DFT results

We ran rVV10 on TiMo3Te8 (P-6m2) and found that its unit-cell volume is 324.1 Å³ and its number of formula units Z is 1.

When SrAl2ThO6 (Cmcm) is calculated with PBE0, the conventional cell volume is 428.4 Å³, the number of atoms in the cell is 40 and the volume per atom is 10.71 Å³.